DFT results

When Al_Si in BeN4Si2Zn (space group I-4, #82) (2d site at (0, 0.5, 0.75)) is calculated with DFT-HSE06 (remark: further charges may be stable), the acceptor level (0/-1) above Ev is 0.65 eV and the acceptor level (0/-1) below Ec is 4.13 eV. We ran DFT-HSE06 on SbSe3Si (space group R-3, #148) and found that its calculated lowest direct bandgap is 0.98 eV, its calculated band gap in the presence of spin-orbit coupling is 0.89 eV and its calculated lowest direct bandgap including spin-orbit interaction is 0.89 eV. In experiments on Y2Fe14B (P42/mnm), the saturation moment per atom is 1.85 μB (tetragonal, 4.2 K). We ran DFT-r2SCAN on Y2Fe14B (space group P42/mnm) and found that its net spin moment is 1.95 Bohr magnetons per atom. When Ti(IO3)4 (titanium(IV) iodate) (space group P-1, #2) is calculated with DFT-r2SCAN, the average Bader charge of Ti is 2.41 e, the average Bader charge of I is 2.75 e and the average Bader charge of O is -1.12 e.